1. Co-Pd compound Co5Pd2 [C2/m], (1 0 0) surface, 8.4 Å thick: PBEsol+DMFT electronic heat capacity coefficient γ 182.49 mJ/(mol K²)
2. CaFeSi2 [Cmcm]: PBEsol+DMFT electronic heat capacity coefficient γ 15.676 mJ/(mol K²)
3. iron gallium germanide (Fe6GaGe) [P-6m2]: PBEsol+DMFT electronic heat capacity coefficient γ 229.76 mJ/(mol K²)
4. Co-Pt-Cu-Al compound CoPtCu2Al4 [P4mm]: PBEsol+DMFT electronic heat capacity coefficient γ 13.888 mJ/(mol K²)